DFT results

r²SCAN gives Y₃PdGe₃ in C2/m an ε1 at 633 nm of 6.6 and an imaginary dielectric function ε2(633 nm) of 14. r²SCAN gives MgAg₉Zn₂ in P4/mmm a 450 nm reflectance of 69 %, a 550 nm reflectance of 82 %, a 633 nm reflectance of 92 % and a 650 nm reflectance of 93 %. r²SCAN predicts that a (011̄5) slab of rhombohedral aluminium carbide (Al-terminated, with Al and C beneath) has a γ_surf of 2.21 J/m². r²SCAN gives a (112̄1) slab of Zr₉O₂N₄ in P3̄c1 a γ_surf of 2.26 J/m².